Calculated properties

compound & symmetry & theory & remark & result \\
\hline
MgHgSe2 & Cm & r2SCAN+rVV10 & - & unit cell volume 199.4 Å³; number of formula units Z 2; volume per atom 24.92 Å³ \\
AlIn$_2$P$_2$Sb & P-3m1 & PBEsol & - & unit cell volume 126.5 Å³; number of atoms in the cell 6 \\
Ag$_5$W & R32 & AM05 & - & unit cell volume (hexagonal axes) 294.0 Å³; number of formula units Z 3 \\
BiHg$_2$Ba & Fm-3m & r2SCAN+rVV10 & - & unit cell volume 487.5 Å³; number of atoms in the cell 16; volume per atom 30.47 Å³ \\
In$_2$SrS$_4$ & I422 & PET-MAD-S 1.6 (machine-learned potential) & - & unit cell volume (14 atoms) 367.3 Å³ \\
WV$_2$Ti & Fm-3m & r2SCAN & - & unit cell volume (16 atoms) 240.0 Å³; volume per atom 15.00 Å³ \\
ZrHfBa$_2$O$_6$ & Fm-3m & SevenNet-l3i5 (machine-learned potential) & - & unit cell volume 605.2 Å³; number of formula units Z 4; volume per atom 15.13 Å³ \\
Sc5Mg & Cm & r2SCAN & - & unit cell volume 294.7 Å³; number of atoms in the cell 12 \\
ordered W$_{0.25}$Mo$_{0.75}$S$_{0.75}$Se$_{1.25}$ & P3m1 & PET-OMAD-S+D3(BJ) (machine-learned potential) & - & unit cell volume (12 atoms) 213.7 Å³; volume per atom 17.81 Å³ \\
Ru4Al & I4/m & PET-OMat-S (machine-learned potential) & - & unit cell volume 139.1 Å³; number of formula units Z 2 \\
ordered CdSe$_{0.5}$Te$_{0.5}$ & R3m & PBE+D3(BJ) & - & unit cell volume (hexagonal axes) 381.8 Å³; number of atoms in the cell 12 \\
In$_{16}$Ag$_{16}$BaSe$_{16}$S$_{15}$ & P2 & HSEsol & - & unit cell volume (64 atoms) 1652 Å³; volume per atom 25.82 Å³ \\
ordered HgS$_{0.8}$Se$_{0.2}$ & I4/mmm & r2SCAN & - & unit cell volume (20 atoms) 431.8 Å³ \\
Al$_6$WTi & P4/mmm & r2SCAN & - & unit cell volume (8 atoms) 121.1 Å³ \\
IF5 & Cmc21 & PET-OMAD-S+D3(BJ) (machine-learned potential) & - & unit cell volume 402.4 Å³; number of formula units Z 4 \\
TiMoSi3C5 & P3m1 & r2SCAN & - & unit cell volume 114.1 Å³; number of formula units Z 1 \\
NpCo$_2$Br$_8$ & C2/m & r2SCAN+U+rVV10 & - & unit cell volume (22 atoms) 688.4 Å³ \\
BiS$_3$ & R3m & PET-OMat-S (machine-learned potential) & doubtful: it relaxed to a cell whose proportions differ from the given one's by over 8% & unit cell volume (hexagonal axes, 12 atoms) 337.1 Å³ \\
Os$_2$LuSi$_2$ & I4/mmm & HSE06 & - & unit cell volume 162.8 Å³; number of atoms in the cell 10 \\
Zr$_3$S$_4$Se$_2$ & C2/m & MACE-MPA-0+D3(BJ) (machine-learned potential) & - & unit cell volume (18 atoms) 411.0 Å³; volume per atom 22.84 Å³ \\
Rb2Si10O21 & P-1 & r2SCAN+rVV10 & - & unit cell volume 961.0 Å³; number of atoms in the cell 66; volume per atom 14.56 Å³ \\
IrNaS$_2$ & R-3m & PET-OMAD-S (machine-learned potential) & - & unit cell volume (hexagonal axes) 209.7 Å³; number of atoms in the cell 12; volume per atom 17.48 Å³ \\
Y2IrGa & P4/mmm & r2SCAN & - & unit cell volume (4 atoms) 84.64 Å³ \\
Ti$_2$Y$_2$GeSi & P4mm & LDA & - & unit cell volume 117.7 Å³; number of formula units Z 1 \\